Q: What does r²SCAN give for Ba3Li4N6Si2 [No. 12]?
A: The cell volume is 402.3 Å³ and the number of atoms in the cell is 30.

Task: estimate the CHGNet 0.3.0+D3(BJ) (machine-learned potential) result for BiH3 [No. 40] (remark: doubtful: it relaxed to a cell whose proportions differ from the given one's by over 8%).
Answer: cell volume 199.8 Å³, number of formula units Z 4 and volume per atom 12.48 Å³

Task: estimate the GGA-PBEsol result for SrMg5As4 [P-3m1].
Answer: cell volume 227.9 Å³, number of atoms in the cell 10 and volume per atom 22.79 Å³

Task: estimate the r2SCAN+rVV10 result for BF7Sn2 [No. 12].
Answer: cell volume (Z = 4) 594.8 Å³

Q: What does GGA-PBEsol give for CuAu-ordered GaInSb2 [No. 115]?
A: The cell volume is 125.8 Å³ and the number of formula units Z is 1.

Q: What does r2SCAN+D4 give for F3P [No. 198]?
A: The cell volume (16 atoms) is 287.8 Å³.

Q: What does r2SCAN+rVV10 give for GaGeAsSe [R3m]?
A: The cell volume (hexagonal axes) is 298.0 Å³ and the number of formula units Z is 3.

Task: estimate the r²SCAN result for Y6Al3O [Cmc21].
Answer: cell volume (40 atoms) 1025 Å³

Task: estimate the HSE result for α-AsGaO4.
Answer: cell volume (Z = 3) 257.8 Å³ and volume per atom 14.32 Å³

Q: What does r2SCAN+rVV10 give for Li2MgH4 [I4/mmm]?
A: The cell volume (Z = 2) is 143.6 Å³.

Q: What does HSE give for TeZn [No. 87]?
A: The cell volume (Z = 8) is 553.2 Å³.

Q: What does SevenNet-l3i5 (machine-learned potential) give for Cu2HfPt [No. 123]?
A: The cell volume is 60.34 Å³, the number of formula units Z is 1 and the volume per atom is 15.08 Å³.

Q: What does HSE give for NbCoPdSi2 [I-4m2] (remark: doubtful)?
A: The cell volume is 141.4 Å³ and the number of formula units Z is 2.

Q: What does r²SCAN give for Na4Mn5O12 [C2]?
A: The cell volume (Z = 2) is 462.8 Å³ and the volume per atom is 11.02 Å³.

Task: estimate the GGA-PBEsol result for BaNiO3-type BaSe3Zr.
Answer: cell volume (Z = 2) 271.9 Å³

Q: What does PET-OMat-S (machine-learned potential) give for C2TiV [No. 166]?
A: The cell volume (hexagonal axes, Z = 3) is 114.7 Å³ and the volume per atom is 9.558 Å³.

Q: What does B1WC give for FeGeRuZr [No. 216]?
A: The cell volume is 224.4 Å³ and the number of atoms in the cell is 16.

Task: estimate the PET-OMat-S (machine-learned potential) result for ScV3Ir12 [Im-3m].
Answer: cell volume (Z = 2) 461.3 Å³

Q: What does r²SCAN give for CaMgP2Sr [No. 36]?
A: The cell volume (20 atoms) is 498.4 Å³.

Task: estimate the GGA-PBEsol result for Hf2InN [No. 166].
Answer: cell volume (hexagonal axes) 197.2 Å³ and number of formula units Z 3

Q: What does GGA-PBEsol give for In2H2ClF3 [Fmmm]?
A: The cell volume is 586.4 Å³, the number of atoms in the cell is 32 and the volume per atom is 18.32 Å³.

Q: What does r²SCAN give for Cs3N3Te [No. 8]?
A: The cell volume (14 atoms) is 560.3 Å³.

Task: estimate the MACE-MPA-0 (machine-learned potential) result for Cl4CsLi3 [No. 65].
Answer: cell volume (16 atoms) 386.5 Å³

Task: estimate the HSE result for Ag2Br2HgI2 [No. 1].
Answer: cell volume (Z = 1) 256.8 Å³